Q: What bulk modulus has been measured for KCl (Pm-3m, CsCl structure, high-pressure phase, equation-of-state fit extrapolated to zero pressure)?
A: 22 GPa.